First-principles data

rhombohedral Ti5Al2C3(0001)/orthorhombic MgSiN2(010) interface | r2SCAN+rVV10 | shortest distance across the interface 2.05 Å | interface dipole potential 1.63 eV